{"formula": "Mo2Sn2S5Se3", "sg": "Cm, monoclinic", "case": "isolated sheet, layer count 2", "xc": "HSE06+D3", "cleavage energy [J/m2]": 0.29}
{"formula": "Sn2CdO2Br2", "sg": "C2/m, monoclinic", "case": "isolated sheet, layer count 1", "xc": "rVV10", "cleavage energy [J/m2]": 0.36}
{"formula": "USb2O6", "sg": "C2/m, monoclinic", "case": "isolated sheet, layer count 1", "xc": "r2SCAN+D3(BJ)", "cleavage energy [J/m2]": 0.57}
{"formula": "AsP", "sg": "R-3m, rhombohedral", "case": "isolated sheet, layer count 3", "xc": "r2SCAN+D3(BJ)", "cleavage energy [J/m2]": 0.49}